Cr3W(PO4)6 (P1) by r²SCAN+U shifted to the HSE06 gap → n(0) 2.07, ε∞ 4.29, optical constant n at 589 nm 2.77, long-wavelength refractive-index anisotropy 0.076, birefringence at a wavelength of 589 nm 0.205, direct optical absorption onset E_onset at 1 μm⁻¹ 2.11 eV
NaPdZr2F11 (#12) by r2SCAN meta-GGA (remark: has imaginary modes; without LO-TO splitting) → highest phonon wavenumber at q = 0 (without LO–TO splitting) 620 cm-1
chalcopyrite cadmium germanium phosphide (#122), under biaxial strain of +1% in the (001) plane, other dimensions fixed by PET-OMat-S (machine-learned potential) → E(ε) − E(0) 2.015 meV per atom, avg. in-plane stress (+ = tension) 1.361 GPa
(10-11) Zr6Nb3C2N7 surface (#187) by r2SCAN meta-GGA → surface energy σ 2.26 J/m²
Y2O2Se (P-3m1), -1% uniaxial strain along [11-20] by r2SCAN meta-GGA → frequency of the lowest Γ-point optical mode (negative values denote imaginary frequencies) 139.0 cm-1, average lattice thermal conductivity at 300 K 15.45 W/(m K), lattice contribution to the thermal conductivity normal to the c axis at 300 K 16.28 W/(m K), κL,c(300 K) 13.78 W/(m K), mean phonon thermal conductivity κph at 300 K, excluding phonon-isotope scattering 16.12 W/(m K)
CuGaZrTe3 (#11) by r²SCAN+rVV10 → single-crystal elastic constant C46 0.8 GPa
MgMnV5O12 (#1) by r²SCAN+U → n-type DOS effective mass 4.8 m₀, effective density of states for electrons at T = 300 K 2.6e+20 cm^-3, energy of the next same-spin conduction band above the lowest conduction band 0.08 eV, separation between Ec↑ and Ec↓ 0.48 eV, hole mass 7.3 m₀, mdh* 5.0 m₀
film of tetragonal zinc tin phosphide (110) on orthorhombic antimony selenide (100) by r²SCAN+rVV10 with HSE06 band edges → ΔEv (ZnSnP2 relative to Sb2Se3) 0.245 eV, ΔEc (ZnSnP2 relative to Sb2Se3) 0.621 eV
CrFe2Rh9 (#123) by r2SCAN meta-GGA → Cr-site Vzz -0.32 ×10²¹ V/m², electric field gradient asymmetry η at the chromium nucleus 0.00, magnitude of CQ(Cr) 1.15 MHz, highest ν_NQR(Cr) 0.575 MHz, Fe-site Vzz -0.48 ×10²¹ V/m², electric field gradient asymmetry η at the iron nucleus 0.00
Ir5InAl4 (P4/mmm) by PET-MAD-S 1.6 (machine-learned potential) → frequency of the lowest Γ-point optical mode (negative values denote imaginary frequencies) 52.19 cm-1
BaSrMg2F8 (#82), T = 300 K by r2SCAN meta-GGA → κ_lat 1.4 W/(m K), phonon thermal conductivity of the isotopically pure crystal 1.4 W/(m K), phonon thermal conductivity for a grain size of 100 nm 1.3 W/(m K), phononic thermal diffusivity 0.60 mm²/s, constant-volume volumetric heat capacity ρc_v 2.35 MJ/(m³ K), heat-capacity-weighted anharmonic phonon linewidth as a percentage of frequency 6.8
CaCuZn2 (#63) by r2SCAN meta-GGA → compression modulus 48 GPa